Q: What does DFT (r2SCAN) give for Fe4MnTi (space group F-43m)?
A: The total spin moment is 11.33 μB/formula unit.

Q: What does DFT (r2SCAN) give for NiO (space group P63/mmc)?
A: The total spin moment is 0.00 μB/formula unit.

Task: estimate the DFT (r2SCAN) result for Pr2Ir2Ga (space group C2/c) (remark: 4f moments left out).
Answer: total spin moment 0.00 μB/formula unit

Q: What does r2SCAN+U give for MgCr3(SO4)3(SeO4)3 (space group P1)?
A: The total spin moment is 8.00 μB/formula unit.

Q: What does DFT (r2SCAN) give for Fe4MoNb (space group F-43m)?
A: The total spin moment is 9.86 μB/formula unit.

Q: What does r2SCAN+rVV10 give for CaBi2O4 (space group C2/m)?
A: The total spin moment is 0.00 μB/formula unit.

Task: estimate the DFT (r2SCAN) result for ZnRa2Si2O7 (space group P-42_1m).
Answer: total spin moment 0.00 μB/formula unit

Q: What does r2SCAN+rVV10 give for In4La3Ge (space group I4/mcm)?
A: The total spin moment is 0.00 μB/formula unit.

Task: estimate the DFT (r2SCAN) result for Ni4Co2Si3 (space group Pnma) (remark: the magnetic order is undecided).
Answer: total spin moment 0.68 μB/formula unit

Q: What does DFT (r2SCAN) give for Hf2SiN4 (space group Pca2_1)?
A: The total spin moment is 0.00 μB/formula unit.

Q: What does r2SCAN+rVV10 give for Co3CuNi (space group Cm) (remark: another spin order may be lower)?
A: The total spin moment is 6.22 μB/formula unit.

Q: What does DFT (r2SCAN) give for NiPd8Ag2 (space group C2/m)?
A: The total spin moment is 3.17 μB/formula unit.

Task: estimate the MS-B86bl result for Ni2Fe2Co3Mn (space group P-4m2) (remark: not the ground state).
Answer: total spin moment 14.77 μB/formula unit

Q: What does DFT-PBEsol give for Ni2Cu3Au3 (space group P2/m)?
A: The total spin moment is 0.33 μB/formula unit.

Q: What does r2SCAN+rVV10 give for Mn2Pd5Sb (space group I4/mmm)?
A: The total spin moment is 0.00 μB/formula unit.

Task: estimate the hybrid DFT (HSE06) result for In2Ca3O6 (space group Pmc2_1).
Answer: total spin moment 0.00 μB/formula unit

Q: What does DFT (r2SCAN) give for IrTh3Se2 (space group C2/m)?
A: The total spin moment is 0.00 μB/formula unit.

Task: estimate the DFT-PBEsol result for Ru3GdSi2 (space group P6/mmm).
Answer: total spin moment 6.60 μB/formula unit

Task: estimate the DFT (r2SCAN) result for RhNbSi (space group Pnma).
Answer: total spin moment 0.00 μB/formula unit

Task: estimate the r2SCAN+rVV10 result for Nb2FeSe6 (space group C2/m) (remark: other calculations of this phase find no net moment).
Answer: total spin moment 2.44 μB/formula unit

Task: estimate the DFT (r2SCAN) result for Al3FeLa2 (space group P6_3/mmc).
Answer: total spin moment 0.00 μB/formula unit

Q: What does DFT (r2SCAN) give for Ni3LiB2 (space group P6_222)?
A: The total spin moment is 0.00 μB/formula unit.

Q: What does DFT (r2SCAN) give for AlVTi2C2 (space group P6_3/mmc)?
A: The total spin moment is 0.00 μB/formula unit.

Task: estimate the DFT (r2SCAN) result for Al2SrS4 (space group I-4).
Answer: total spin moment 0.00 μB/formula unit

Q: What does r2SCAN+rVV10 give for PbCa3Se4 (space group Pmmm)?
A: The total spin moment is 0.00 μB/formula unit.

Q: What does hybrid DFT (HSE06) give for Mo2OF8 (space group C2/m)?
A: The total spin moment is 2.00 μB/formula unit.

Q: What does DFT (r2SCAN) give for HfMnSi (space group Pnma)?
A: The total spin moment is 0.00 μB/formula unit.

Q: What does SCAN0 give for MnFrAs (space group P4/nmm)?
A: The total spin moment is 0.00 μB/formula unit.

Q: What does hybrid DFT (HSE06) give for Al3Co4Ge (space group Pmmm) (remark: other calculations of this phase find no net moment)?
A: The total spin moment is 2.70 μB/formula unit.

Q: What does DFT (r2SCAN) give for WSb2O6 (space group Pc)?
A: The total spin moment is 0.00 μB/formula unit.

Q: What does hybrid DFT (HSE06) give for ZrZnAc2O6 (space group C2/m)?
A: The total spin moment is 0.00 μB/formula unit.

Q: What does r2SCAN+U give for Ni3Cs4F12 (space group P2/m) (remark: the magnetic order is undecided)?
A: The total spin moment is 4.00 μB/formula unit.